[vdW-DF2] vacancy-ordered double perovskite Cs2TeBr6 (Fm-3m): formation energy per atom = -1.16 eV/atom